crystal  symmetry  system  method  remark  result
InAsSe3  C2/m  holes  r2SCAN+SOC  The undoped crystal's own electrons and holes change the coefficient by 10 μV/K or more up to 10¹⁹ per cm³ at 600 K and up to 10²⁰ at 900 K, and the second set's often at heavier doping and lower temperature too. Those values, of which some even have their sign reversed, hang on the gap, and on giving electrons and holes the same relaxation time. r2SCAN usually makes a gap too narrow. HSE06 gives these bands a gap of 0.87 eV  Seebeck coefficient (1e+19 cm⁻³ doping, 600 K) 383 μV K⁻¹; Seebeck coefficient (1e+20 cm⁻³ doping, 600 K) 250 μV K⁻¹
LaPdBi  F-43m  electrons  HSE06+SOC  -  Seebeck coefficient (1e+18 cm⁻³ doping, 600 K) -1 μV K⁻¹; Seebeck coefficient (1e+19 cm⁻³ doping, 600 K) -204 μV K⁻¹; Seebeck coefficient (1e+20 cm⁻³ doping, 600 K) -260 μV K⁻¹; Seebeck coefficient (1e+21 cm⁻³ doping, 600 K) -87 μV K⁻¹
rhombohedral perovskite cesium germanium tribromide  -  electrons  r2SCAN+SOC  -  Seebeck coefficient (1e+18 cm⁻³ doping, 600 K) -505 μV K⁻¹; Seebeck coefficient (1e+19 cm⁻³ doping, 600 K) -318 μV K⁻¹; Seebeck coefficient (1e+20 cm⁻³ doping, 600 K) -179 μV K⁻¹; Seebeck coefficient (1e+21 cm⁻³ doping, 600 K) -80 μV K⁻¹
ZnAlON  Pmc21  electrons  r2SCAN+SOC  -  Seebeck coefficient (1e+18 cm⁻³ doping, 600 K) -420 μV K⁻¹; Seebeck coefficient (1e+19 cm⁻³ doping, 600 K) -228 μV K⁻¹; Seebeck coefficient (1e+20 cm⁻³ doping, 600 K) -79 μV K⁻¹
LiSr2Ge3  Fmmm  holes  HSE06+SOC  -  Seebeck coefficient (1e+18 cm⁻³ doping, 600 K) -13 μV K⁻¹; Seebeck coefficient (1e+19 cm⁻³ doping, 600 K) -13 μV K⁻¹; Seebeck coefficient (1e+20 cm⁻³ doping, 600 K) -11 μV K⁻¹; Seebeck coefficient (1e+21 cm⁻³ doping, 600 K) 7 μV K⁻¹
BiTeI  P3m1  holes  HSE06+SOC  -  Seebeck coefficient (1e+18 cm⁻³ doping, 600 K) 340 μV K⁻¹; Seebeck coefficient (1e+19 cm⁻³ doping, 600 K) 312 μV K⁻¹; Seebeck coefficient (1e+20 cm⁻³ doping, 600 K) 158 μV K⁻¹; Seebeck coefficient (1e+21 cm⁻³ doping, 600 K) 70 μV K⁻¹
SrLa4Al4TiO15  Cmmm  holes  HSE06+SOC  -  Seebeck coefficient (1e+18 cm⁻³ doping, 600 K) 783 μV K⁻¹; Seebeck coefficient (1e+19 cm⁻³ doping, 600 K) 584 μV K⁻¹; Seebeck coefficient (1e+20 cm⁻³ doping, 600 K) 387 μV K⁻¹; Seebeck coefficient (1e+21 cm⁻³ doping, 600 K) 195 μV K⁻¹
C10H26IKN2O6  P-1  holes  HSE06+SOC  The holes are so heavy that they may hop rather than move in bands, which the calculation assumes  Seebeck coefficient (1e+18 cm⁻³ doping, 600 K) 770 μV K⁻¹; Seebeck coefficient (1e+19 cm⁻³ doping, 600 K) 572 μV K⁻¹; Seebeck coefficient (1e+20 cm⁻³ doping, 600 K) 373 μV K⁻¹; Seebeck coefficient (1e+21 cm⁻³ doping, 600 K) 171 μV K⁻¹
Ca2SiS4  Pnma  electrons  r2SCAN+SOC  -  Seebeck coefficient (1e+18 cm⁻³ doping, 600 K) -642 μV K⁻¹; Seebeck coefficient (1e+19 cm⁻³ doping, 600 K) -444 μV K⁻¹; Seebeck coefficient (1e+20 cm⁻³ doping, 600 K) -247 μV K⁻¹; Seebeck coefficient (1e+21 cm⁻³ doping, 600 K) -76 μV K⁻¹
cesium dichloroiodide  R-3m  holes  HSE06+SOC  -  Seebeck coefficient (1e+18 cm⁻³ doping, 600 K) 761 μV K⁻¹; Seebeck coefficient (1e+19 cm⁻³ doping, 600 K) 563 μV K⁻¹; Seebeck coefficient (1e+20 cm⁻³ doping, 600 K) 366 μV K⁻¹; Seebeck coefficient (1e+21 cm⁻³ doping, 600 K) 172 μV K⁻¹
vacancy-ordered double perovskite Cs2SnCl6  Fm-3m  electrons  HSE06+SOC  -  Seebeck coefficient (1e+18 cm⁻³ doping, 600 K) -504 μV K⁻¹; Seebeck coefficient (1e+19 cm⁻³ doping, 600 K) -308 μV K⁻¹; Seebeck coefficient (1e+20 cm⁻³ doping, 600 K) -132 μV K⁻¹
bismuth oxysulfide  Pnnm  holes  r2SCAN+SOC  The undoped crystal's own electrons and holes change the coefficient by 10 μV/K or more up to 10¹⁸ per cm³ at 900 K, and the second set's often at heavier doping and lower temperature too. Those values hang on the gap, and on giving electrons and holes the same relaxation time. r2SCAN usually makes a gap too narrow. HSE06 gives these bands a gap of 1.25 eV  Seebeck coefficient (1e+18 cm⁻³ doping, 600 K) 739 μV K⁻¹; Seebeck coefficient (1e+19 cm⁻³ doping, 600 K) 542 μV K⁻¹; Seebeck coefficient (1e+20 cm⁻³ doping, 600 K) 349 μV K⁻¹; Seebeck coefficient (1e+21 cm⁻³ doping, 600 K) 192 μV K⁻¹